Simulation summary

- TiAu4 in I4/m, 600 K: DFT-r2SCAN (remark: metallic, and in good metals electrons carry most of the heat; the lattice part leaves out scattering by electrons, so may be too high) lattice thermal conductivity κL 1.2 W/(m K), lattice thermal conductivity without isotope scattering 1.2 W/(m K), κL at 100 nm grain size 1.1 W/(m K), thermal diffusivity α (lattice only) 0.50 mm²/s, isochoric volumetric heat capacity 2.42 MJ/(m³ K), Cv-weighted anharmonic phonon linewidth as % of frequency 5.1
- Cu2HgGeS2Te2 in Fmm2: DFT-r2SCAN heat of formation -0.2 eV/atom
- Sc3Pt in Cmcm: DFT-r2SCAN heat of formation -0.7 eV/atom
- Hf3Fe2In in P4/mmm: DFT-r2SCAN magnetic ordering (Curie) temperature 494 K, magnetic transition temperature from mean-field theory (MFT) 692 K, θCW 692 K
- BaLaMg2 in Pmm2: DFT-r2SCAN free-carrier plasma energy without interband screening 2.75 eV, lowest of the three principal unscreened plasma energies 2.59 eV, lowest bulk plasmon energy 9.48 eV, Q_LSP (−ε′/ε″) at 633 nm 0.42, solar absorptance at zero transmittance 41 %, visible transmittance T_vis at a film thickness of 10 nm 36 %
- BaLa2CoS5 in I4/mcm: DFT-r2SCAN cohesive energy (E_coh) 5.35 eV/atom, crystallographic density Dx 4.86 g/cm³
- LaZn in Pmma: DFT-r2SCAN principal EFG component Vzz at the La site 2.12 ×10²¹ V/m², electric field gradient asymmetry η at the lanthanum nucleus 0.86, La NQCC (absolute value) 10.6 MHz, highest zero-field quadrupole resonance frequency of the La nuclei 2.09 MHz, principal EFG component Vzz at the Zn site 0.51 ×10²¹ V/m², electric field gradient asymmetry η at the zinc nucleus 0.75
- Hf2FePb in Cmcm: DFT-PBEsol crystallographic density Dx 13.51 g/cm³, mean distance to the closest neighbouring atom 2.774 Å, length of lattice vector a 3.250 Å, length of lattice vector b 21.69 Å, c 4.325 Å, average of the 2 shortest interatomic distances from the Pb site 2.771 Å